First-principles data

NiV3N (Pm-3m, cubic) by PBEsol+DMFT -> electronic specific-heat coefficient γ 17.010 mJ/(mol K²)
Co5Nb (Cmmm, orthorhombic) by PBEsol+DMFT -> electronic specific-heat coefficient γ 58.722 mJ/(mol K²)